First-principles data

Compound & Symmetry & Case & Theory & Remark & net spin magnetization integrated over the cell [μ_B] & Maximum local spin moment [μ_B] \\
\hline
TiSiC$_{2}$ & No. 115 & nitrogen atom occupying a carbon lattice site (NC), 1 out of 16 & optB88-vdW & doubtful & 0.005 & 0.000 \\
ZrTa$_{2}$MoS$_{8}$ & No. 25 & neutral tantalum vacancy (VTa) (site 2 of 2), 24-atom simulation cell & DFT-HSE06 & doubtful: the cells may be in different spin or electronic states, so their differences needn't come from the stated change & 0.979 & 0.726 \\